Calculated properties

According to DFT-PBE, wurtzite gallium antimonide (P6<sub>3</sub>mc) has a unit cell volume (Z = 2) of 119.9 Å³. According to r2SCAN+rVV10, Ge<sub>2</sub>InSbSe<sub>5</sub> (R3m) has a unit cell volume (hexagonal axes, 27 atoms) of 677.7 Å³ and a volume per atom of 25.10 Å³. At the PET-OMat-S (machine-learned potential) level, VSb<sub>4</sub> (C2/c) shows a unit cell volume (20 atoms) of 546.5 Å³. According to HSE06+D3(BJ), TiSn<sub>3</sub>Se<sub>8</sub> (P2/m) has a unit cell volume of 284.6 Å³ and a number of formula units Z of 1. At the EAM (force field) level, CoCu (P-6m2) shows a unit cell volume of 22.98 Å³, a number of atoms in the cell of 2 and a volume per atom of 11.49 Å³. At the DFT (LDA) level, CaPb<sub>3</sub> (Pm-3m) shows a unit cell volume of 110.8 Å³, a number of atoms in the cell of 4 and a volume per atom of 27.70 Å³. According to SevenNet-l3i5 (machine-learned potential), CsFe<sub>2</sub>Se<sub>3</sub> (Cmcm) (remark: doubtful: it relaxed to a cell whose proportions differ from the given one's by over 8%) has a unit cell volume of 714.5 Å³ and a number of atoms in the cell of 24. At the r2SCAN+rVV10 level, IrPtCo<sub>6</sub>Ni<sub>2</sub> (Pm) shows a unit cell volume of 117.2 Å³ and a number of formula units Z of 1. At the AM05 level, MgAu<sub>2</sub>Al (Fm-3m) shows a unit cell volume (16 atoms) of 264.9 Å³. At the hybrid DFT (HSE06) level, BaCa2MgSi2O8 (P-3) shows a unit cell volume (14 atoms) of 173.7 Å³. According to DFT (r2SCAN), Na<sub>2</sub>RuO<sub>2</sub>Cl<sub>4</sub> (I4/mmm) has a unit cell volume (18 atoms) of 360.5 Å³. According to DFT (r2SCAN), Cu2ZnGeS4 (Fmm2, #42) has a unit cell volume of 592.3 Å³ and a number of atoms in the cell of 32. At the DFT (r2SCAN) level, Co<sub>3</sub>Si<sub>2</sub> (P4/mmm) shows a unit cell volume (10 atoms) of 105.5 Å³ and a volume per atom of 10.55 Å³. According to PET-OMat (a learned potential that was trained on PBE), at its own relaxed structure and not DFT's, OsO<sub>4</sub> (osmium(VIII) oxide) (C2/c) has a unit cell volume of 387.8 Å³, a number of formula units Z of 4 and a volume per atom of 19.39 Å³. According to DFT (r2SCAN), Ba<sub>3</sub>Gd<sub>2</sub>Lu<sub>2</sub>O<sub>9</sub> (R3) has a unit cell volume (hexagonal axes, Z = 3) of 809.3 Å³ and a volume per atom of 16.86 Å³. According to DFT (r2SCAN), Pt<sub>3</sub>Au (Pmmm) has a unit cell volume (Z = 1) of 63.24 Å³.